Pd2PtP4S2 (P21/c) / r2SCAN+rVV10 / theoretical density 6.21 g/cm^3 / signed distance to the hull of all other phases (positive above) 51 meV/atom / cohesive energy (E_coh) 4.48 eV per atom
LaScO3 (P3m1) / revTPSS (remark: doubtful: it includes the strain energy of another functional's geometry) / E_f -3.4 eV per atom
Ba3Mg4Au4 (I-43m) / r2SCAN meta-GGA / average Bader volume of Ba 30.9 Å³ / average Bader volume of Mg 8.1 Å³ / average Bader volume of Au 46.5 Å³
hexagonal InTbO3 (P63cm) / r2SCAN meta-GGA / E_f -2.9 eV per atom